Calculated properties

r2SCAN run on O7Ra2Sb2 [P-1] finished: enthalpy of formation = -2.0 eV/atom
r2SCAN run on Ba2In3Mg5 [P-4m2] finished: enthalpy of formation = -0.3 eV/atom
r2SCANh run on NbRbS5 [P21/c] finished: enthalpy of formation = -1.0 eV/atom
HSE06, corrected for spin-orbit coupling run on tetragonal PtS finished: enthalpy of formation = -0.6 eV/atom; vs observed: formation enthalpy -20.18 kcal/mol (298 K)
r2SCAN+rVV10 run on BaHIS [P63mc] finished: enthalpy of formation = -1.5 eV/atom
vdW-DF2 run on Na3MoO4Cl [P4/nmm] finished: enthalpy of formation = -2.4 eV/atom
r2SCAN run on Co4FeNi4 [I4/mmm] (remark: doubtful: it includes the strain energy of another functional's geometry) finished: enthalpy of formation = 0.0 eV/atom
LDA run on Ga2SnZn2 [P-3m1] finished: enthalpy of formation = 0.1 eV/atom